| Crystal | Space group | Functional | Remark | Result |
|---|---|---|---|---|
| tetragonal KMgInSb₂ | I4̄m2 | r2SCAN+rVV10 | - | magnetic moment per formula unit 0.00 μB |
| monoclinic Na₂Fe(CO₃)(SO₄) | P2₁/m | r2SCAN+U | - | net magnetic moment per formula unit 0.00 μB |
| Al4As2Se3 | C2 | r2SCAN+rVV10 | - | total spin moment 0.00 μB per formula unit |
| rhombohedral RhBO₃ | R3̄c | DFT (PBE) | - | total magnetic moment 0.00 μB per formula unit |
| hexagonal ScMn₆Sn₄Ge₂ | P6/mmm | SCAN | other calculations of this phase find no net moment | total magnetic moment 13.88 μB per formula unit |
| tetragonal Ti₄GeSb₂ | I4/mcm | DFT (r2SCAN) | the magnetic order is undecided | magnetic moment 0.00 μB/formula unit |
| tetragonal ThAl₄ | I4/mmm | DFT (r2SCAN) | - | total magnetic moment per formula unit 0.00 μB |
| Ba2TeBr2 | P-3m1 | r2SCAN+rVV10 | - | magnetic moment 0.00 μB/formula unit |